Calculated properties

At the r2SCAN+rVV10 level, NaUO3Cl [P21/m] shows a sodium electric field gradient (Vzz) of -0.49 ×10²¹ V/m², an asymmetry parameter of the electric field gradient at Na of 0.56, a magnitude of the Na quadrupole coupling constant of 1.24 MHz, a highest NQR transition frequency for Na of 0.653 MHz, a uranium electric field gradient (Vzz) of 65.9 ×10²¹ V/m² and an asymmetry parameter of the electric field gradient at U of 0.80.